First-principles data

We ran r2SCAN meta-GGA on BaPd8P4 in I4/m and found that its resistivity times mean free path along worst axis is 21.9 ×10⁻¹⁶ Ω m².
When ZrNbAl2 in Pnma is calculated with r2SCAN meta-GGA, the resistivity times mean free path along worst axis is 40.0 ×10⁻¹⁶ Ω m².
We ran r2SCAN meta-GGA on Ti2RuCu in P4/mmm and found that its resistivity times mean free path along worst axis is 9.89 ×10⁻¹⁶ Ω m².
When Sr5Zn5Ga2 in C2/m is calculated with r2SCAN meta-GGA, the resistivity times mean free path along worst axis is 22.6 ×10⁻¹⁶ Ω m².
We ran r2SCAN meta-GGA on Hf4Co4Si7 in I4/mmm and found that its resistivity times mean free path along worst axis is 44.5 ×10⁻¹⁶ Ω m².
We ran r2SCAN meta-GGA on Au2In3 in P63/mmc and found that its resistivity times mean free path along worst axis is 15.2 ×10⁻¹⁶ Ω m².
We ran r²SCAN+rVV10 on Y7BCl12 in R-3 and found that its resistivity times mean free path along worst axis is 199 ×10⁻¹⁶ Ω m² and its spin polarisation of current is 16 %.
We ran r2SCAN meta-GGA on Ta5VIr2 in P-4m2 and found that its resistivity times mean free path along worst axis is 18.3 ×10⁻¹⁶ Ω m².
When CaSc3 in P-6m2 is calculated with r2SCAN meta-GGA, the resistivity times mean free path along worst axis is 133 ×10⁻¹⁶ Ω m².
When SrCuZnGa in R3m is calculated with r2SCAN meta-GGA, the resistivity times mean free path along worst axis is 26.9 ×10⁻¹⁶ Ω m².
When Zr3SiC in Cmcm is calculated with r2SCAN meta-GGA, the resistivity times mean free path along worst axis is 24.9 ×10⁻¹⁶ Ω m².
We ran r2SCAN meta-GGA on ScHf2Al6 in P6/mmm and found that its resistivity times mean free path along worst axis is 34.4 ×10⁻¹⁶ Ω m².
When Fr3Rb2(O2)4 in C2/m is calculated with r²SCAN+rVV10, the resistivity times mean free path along worst axis is 411 ×10⁻¹⁶ Ω m² and the spin polarisation of current is -100 %.
We ran r2SCAN meta-GGA on SrLaRh2O6 in Pmn21 and found that its resistivity times mean free path along worst axis is 44.6 ×10⁻¹⁶ Ω m² and its spin polarisation of current is -100 %.
We ran r2SCAN meta-GGA on Zr9Pt11 in I4/m and found that its resistivity times mean free path along worst axis is 26.0 ×10⁻¹⁶ Ω m².
We ran r2SCAN meta-GGA on Ca7Pd2Au2 in Imm2 and found that its resistivity times mean free path along worst axis is 28.5 ×10⁻¹⁶ Ω m².
When LaRu2Ge2B in P4/mmm is calculated with r2SCAN meta-GGA, the resistivity times mean free path along worst axis is 20.0 ×10⁻¹⁶ Ω m².
We ran r2SCAN meta-GGA on La4IrSn in P21/m and found that its resistivity times mean free path along worst axis is 54.2 ×10⁻¹⁶ Ω m².
We ran r2SCAN meta-GGA on Eu3Rh in Pnma and found that its resistivity times mean free path along worst axis is 50.1 ×10⁻¹⁶ Ω m² and its spin polarisation of current is -37 %.
We ran r2SCAN meta-GGA on BaGaTeO6 in P-31c and found that its resistivity times mean free path along worst axis is 69.0 ×10⁻¹⁶ Ω m² and its spin polarisation of current is -100 %.
We ran r2SCAN meta-GGA on ZnCrIrO6 in P42nm and found that its resistivity times mean free path along worst axis is 860 ×10⁻¹⁶ Ω m².
When La3MnPt8 in R3m is calculated with r2SCAN meta-GGA, the resistivity times mean free path along worst axis is 25.4 ×10⁻¹⁶ Ω m² and the spin polarisation of current is 8 %.
We ran r²SCAN+rVV10 on vanadium(IV) selenide (VSe2) in C2/m and found that its resistivity times mean free path along worst axis is 144 ×10⁻¹⁶ Ω m² and its spin polarisation of current is -12 %.
When La5InSi2 in I4/mcm is calculated with r2SCAN meta-GGA, the resistivity times mean free path along worst axis is 46.6 ×10⁻¹⁶ Ω m² and the spin polarisation of current is 11 %.
We ran r2SCAN meta-GGA on CrFeAl in I4mm and found that its resistivity times mean free path along worst axis is 22.5 ×10⁻¹⁶ Ω m².
When Ti4CN2 in Cmcm is calculated with r2SCAN meta-GGA, the resistivity times mean free path along worst axis is 43.3 ×10⁻¹⁶ Ω m².
We ran r2SCAN meta-GGA on Ca2Pd5Cu2Ag in P4/mbm and found that its resistivity times mean free path along worst axis is 31.8 ×10⁻¹⁶ Ω m².
When YScMgAg in P4mm is calculated with r2SCAN meta-GGA, the resistivity times mean free path along worst axis is 23.9 ×10⁻¹⁶ Ω m².
We ran r²SCAN+rVV10 on Rb3AcTh2Te6 in C2/m and found that its resistivity times mean free path along worst axis is 140 ×10⁻¹⁶ Ω m².
When LaFe2SiN in Cmcm is calculated with r2SCAN meta-GGA, the resistivity times mean free path along worst axis is 490 ×10⁻¹⁶ Ω m².
When YMgB14 in Imma is calculated with r2SCAN meta-GGA, the resistivity times mean free path along worst axis is 61.8 ×10⁻¹⁶ Ω m².
We ran r²SCAN+rVV10 on Sr6IrZn in C2/m and found that its resistivity times mean free path along worst axis is 35.2 ×10⁻¹⁶ Ω m².